* ZrPtO4 (space group I41md): DFT-r2SCAN lowest q = 0 optical phonon frequency ν_opt (minus sign if imaginary) 92.55 cm-1
* orthorhombic Ag3Ca3Zn2 (space group Cmcm): DFT-r2SCAN elastic constant C44 19.1 GPa, elastic constant C55 20.0 GPa, elastic constant C66 19.7 GPa
* Bi2Te2O5(TeO3)2 (space group P21/c), Te on Bi's site, site 4e at 0.14 0.12 0.08, in the growth that favours it most: r²SCAN with HSE06 band edges (remark: further charges may be stable) E_form at the VBM (q = +1) -1.87 eV
* tetragonal Ca2GeNi4Sb3 (space group P-4m2): DFT-r2SCAN number of electrons in occupied 3d states per Ni atom 9.0, occupied Ni 3d band centre relative to EF -1.93 eV, number of electrons in occupied 4s states per Ge atom 1.6, occupied Ge 4s band centre relative to EF -8.64 eV, number of electrons in occupied 4p states per Ge atom 3.2, occupied Ge 4p band centre relative to EF -3.43 eV
* orthorhombic B2Os2Th (space group Fddd): DFT-r2SCAN avg. Im ε_inter for λ from 800 to 2500 nm 19
* monoclinic As4B8P3Sb (space group Pm): DFT-PBEsol theoretical direct band gap 0.830 eV
* Sc2Mn12GaGe11 (space group P-6m2): DFT-r2SCAN electronic DOS at the Fermi energy 0.30 per eV per atom
* tetragonal Au3GeMg4 (space group P4/mmm): DFT-r2SCAN number of electrons in occupied 5d states per Au atom 9.8, occupied Au 5d band centre relative to EF -5.17 eV, number of electrons in occupied 4s states per Ge atom 1.8, occupied Ge 4s band centre relative to EF -8.15 eV, number of electrons in occupied 4p states per Ge atom 3.5, occupied Ge 4p band centre relative to EF -2.93 eV
* monoclinic Bi2Se3 (space group C2/m), substitutional F on the Se site (F_Se), 4i site at (0.43, 0, 0.14), under the growth conditions most favorable for the defect: r²SCAN+rVV10 with HSE06 band edges formation energy for EF in the middle of the band gap 0.41 eV
* wurtzite GaN (space group P6_3mc), pair made of interstitial F and a Ga vacancy (F_i–V_Ga): DFT-r2SCAN (remark: v_Ga–F_i(0) can rearrange into a lower defect; v_Ga–F_i can rearrange into a lower defect; F_i can rearrange into a lower defect) binding energy Eb for V_Ga (q = +1) + F_i (q = -1) -> (V_Ga–F_i) (q = 0) (positive means attraction) 2.73 eV
* monoclinic Ca3Ga4Pd2 (space group C2/m): DFT-r2SCAN electric field gradient (EFG) Vzz at palladium nuclei -4.78 ×10²¹ V/m², Pd quadrupolar asymmetry parameter ηQ 0.28, Pd quadrupolar coupling constant CQ (absolute value) 76.2 MHz, Pd NQR frequency ν_NQR (highest line) 22.5 MHz
* monoclinic AlCuTe4Zn2 (space group C2): SevenNet-0 (machine-learned potential) energy relative to the I-42m ordering -0.688 meV atom⁻¹
* orthorhombic Se4TeTi (space group Imma), holes: r²SCAN + SOC (remark: The undoped crystal's own electrons and holes change the coefficient by 10 μV/K or more up to 10¹⁸ per cm³ at 300 K, up to 10¹⁹ at 600 K and up to 10²⁰ at 900 K, and the second set's often at heavier doping and lower temperature too. Those values hang on the gap, and on giving electrons and holes the same relaxation time. r2SCAN usually makes a gap too narrow. HSE06 gives these bands a gap of 0.45 eV) maximum PF/τ at 300 K with a Seebeck coefficient of at least 100 μV/K in magnitude 1.4 ×10¹⁰ W/(m K² s), maximum PF/τ at 600 K with a Seebeck coefficient of at least 100 μV/K in magnitude 14 ×10¹⁰ W/(m K² s)
* orthorhombic ordered VW0.5Mo1.5 (space group Cmmm): DFT-r2SCAN elastic constant C44 87.6 GPa, elastic constant C55 150 GPa, elastic constant C66 81.9 GPa
* monoclinic S4SnV(0 0 1) surface (space group P2_1/c), 6.2 Å slab: DFT-r2SCAN highest spin moment of any atom 1.069 μ_B
* Pm-3n V3Sn(110)/Ia-3 In2O3(110) interface: r²SCAN+rVV10 minimum distance across the interface d_min 1.77 Å, interface dipole Δ 0.103 eV
* orthorhombic BiGaS5Sr2 (space group Cmc2_1): r²SCAN and r²SCAN+rVV10 largest ωLO among the polar modes 393 cm-1
* orthorhombic ordered Hf1.5Zr1.5Co2 (space group Amm2): DFT-r2SCAN theoretical electronic band gap 0.00 eV
* trigonal In6NP3Sb2 (space group P3m1): DFT-PBEsol ΔHf 0.04 eV per atom
* orthorhombic ScTi3(0 0 1) surface (space group Cmcm), 7.0 Å slab: DFT-r2SCAN WF 4.12 eV
* monoclinic O4PdTe (space group P2_1/c): DFT-r2SCAN ΔHf -0.75 eV per atom
* melt-quenched amorphous In0.1429Ga0.1429Zn0.1429O0.5714, Ru interstitial defect (Ru_i), site average: DFT-HSE06 (remark: this method failed its lab check; a learned potential made the glass; only 3 of 6 sites gave a value) Anderson effective correlation energy U for the +1 charge state -0.07 eV
* MgZn6Ga (space group Pmm2): DFT-r2SCAN volume-normalized absorption cross section of a small nanosphere in water (400–700 nm) 5.6 μm²/μm³, volume-normalized absorption cross section of a small nanosphere in water (700–1350 nm) 2.1 μm²/μm³
* monoclinic HfO2, pair made of substitutional Si on the Hf site and substitutional Mg on the Hf site (Si_Hf–Mg_Hf): DFT-r2SCAN (remark: the host may rearrange around Mg_Hf–Si_Hf(0)) metastable (0/-) level relative to the valence band maximum 0.94 eV